Calculated properties

## Ag₂Al₂SSe₂Te (C2)
HSE06 results
volume of the unit cell: 404.5 Å³
number of formula units Z: 2

## EuCdGeS4 (Ama2)
optB88-vdW results
cell volume: 668.6 Å³
number of formula units Z: 4

## Co₃Ru₂Si₁₀ (I4/mmm)
r²SCAN results
volume of the conventional unit cell (30 atoms): 401.7 Å³

## Cl₆KLiPb (P3̄1c)
r2SCAN+rVV10 results
unit cell volume (Z = 2): 502.7 Å³

## Sr2CaIn3Bi6 (C2/m)
PET-MAD-S 1.6 (machine-learned potential) results
volume of the conventional unit cell: 740.3 Å³
number of formula units Z: 2

## KMoF4 (P-1)
r2SCAN+U results
unit cell volume: 195.0 Å³
number of atoms in the cell: 12

## NbSe₂Te₂W (P3m1)
LDA results
cell volume V: 135.3 Å³
number of atoms in the cell: 6
volume per atom: 22.55 Å³

## Ag₂Co₃Ni₃ (P3m1)
r²SCAN results
unit cell volume (8 atoms): 99.18 Å³
volume per atom: 12.40 Å³